DFT results

formula, symmetry, functional, result
TaNb3C4, Pm-3m, DFT (LDA), conventional cell volume 86.82 Å³; number of formula units Z 1
Na3AgS2, R-3c, DFT (r2SCAN), "conventional cell volume (hexagonal axes, Z = 6) 832.7 Å³"
As4Se4 (tetraarsenic tetraselenide), P2_1/c, r2SCAN+rVV10, conventional cell volume (Z = 4) 860.5 Å³
Ti2Ge, I4/mmm, r2SCAN+rVV10, conventional cell volume (12 atoms) 193.8 Å³; volume per atom 16.15 Å³
Y3NiZn2Al3, P-62m, MS-B86bl, conventional cell volume (9 atoms) 177.4 Å³
A15 trivanadium silicide, -, LAK, conventional cell volume (Z = 2) 106.2 Å³
1T-PtSe2, P-3m1, PBE+D3(BJ), conventional cell volume 59.38 Å³; number of formula units Z 1
Hf2Sn2N, P-3m1, DFT (r2SCAN), conventional cell volume (Z = 1) 101.0 Å³
CaCdTi2O6, R3, DFT (r2SCAN), conventional cell volume (hexagonal axes) 339.3 Å³; number of atoms in the cell 30
RhAl3, P6_3/mmc, DFT (r2SCAN), conventional cell volume 121.4 Å³; number of formula units Z 2
WN (tungsten mononitride), P6_3mc, DFT (r2SCAN), conventional cell volume 46.73 Å³; number of atoms in the cell 4
NaLuRuH6, F-43m, r2SCAN+D3(BJ)-ATM, conventional cell volume (Z = 4) 322.2 Å³